First-principles data

[r²SCAN+rVV10 with HSE06 band edges] tetragonal Nd₂O₂Te (103) contacted by hexagonal Mg (101̄0) (remark: this method failed a lab check: a barrier's change between two metals on one substrate; 4f levels left out): ΦBn = 0.685 eV, ΦBp = 1.49 eV
[r2SCAN meta-GGA] V₃RuRh₆ (P2₁/m): μ_0M_s = 0.13 T, spin polarization of the density of states at the Fermi level = 13 %
[r²SCAN+rVV10] TaMnFeSn(1 1 0) (F4̄3m), 10.7 Å thick film: vacuum work function = 4.6 eV
[r²SCAN+rVV10 shifted to the HSE06 gap] BaSbSe₂F (P4/nmm): long-wavelength limit of the optical refractive index n∞ = 5.57, electronic part of the relative permittivity (εel) = 31.1, index of refraction at 589 nm = 2.69, long-wavelength birefringence = 3.762, 589 nm birefringence = 0.140, energy at which direct absorption first reaches 1 per micrometre = 0.31 eV
[r²SCAN+rVV10] C16H6AuCuF10N2 (P1): enthalpy of formation = -0.5 eV per atom
[r2SCAN meta-GGA] AgCuSe (C2/m): solar-weighted absorptance of an optically thick sample = 66 %, luminous transmittance of a 10 nm thick film = 52 %, width of the hyperbolic frequency range = 0.00 eV, average interband contribution to Im(ε) in the 800–2500 nm range = 5.0
[r2SCAN meta-GGA] CrMn₂GeN (I4/mcm): elastic shear modulus = 57.7 GPa, Young's modulus = 145 GPa, lateral contraction ratio ν = 0.26, D_calc = 6.49 g/cm³, bulk modulus = 99.0 GPa, universal elastic anisotropy (AU) = 0.24
[r2SCAN meta-GGA] YAu3Ga3 (P21/m): N(EF) = 0.38 per eV per atom
[r²SCAN+rVV10] Cs(NH₃)₂NH₂ (C222₁): hole effective mass along the b axis = 2.5 m0, hole eff. mass (c direction) = 12 m0, effective mass of holes in the a direction = 12 m0
[DFT-LDA] A15 Nb₃In: density of states within about 0.4 eV of the Fermi energy = 1.348 states/eV per atom
[r2SCAN meta-GGA] Ca₃Pd₄Ge₂ (C2/m): volume-normalized absorption cross section of a small nanosphere in water (400–700 nm) = 29 μm²/μm³, volume-normalized absorption cross section of a small nanosphere in water (700–1350 nm) = 4.2 μm²/μm³
[r2SCAN meta-GGA] NaCl-type ThC: room-temperature resistivity = 53 μΩ-cm; vs expt.: resistivity 25 μΩ cm (NaCl type, 298 K)
[r2SCAN meta-GGA] La8IrPd2 (C2/m): La 5d orbital occupancy per atom = 2.1, mean energy of the filled lanthanum 5d states measured from the Fermi level = -1.42 eV, La 4f orbital occupancy per atom = 0.1, mean energy of the filled lanthanum 4f states measured from the Fermi level = -1.65 eV, Ir 5d orbital occupancy per atom = 7.9, mean energy of the filled iridium 5d states measured from the Fermi level = -2.94 eV
[r2SCAN meta-GGA] La3Co2Sn7 (Cmmm), (010) surface, ending in 2 Sn over Co: vacuum work function = 4.5 eV
[r2SCAN meta-GGA] ordered InSb₀.₁₂₅P₀.₈₇₅ (F4̄3m): enthalpy of formation = -0.3 eV per atom
[r2SCAN meta-GGA] Ca₂CoRh₂Ir₂B₄ (Fmmm): (ρλ)_max (worst transport axis) = 33.5 ×10⁻¹⁶ Ω m²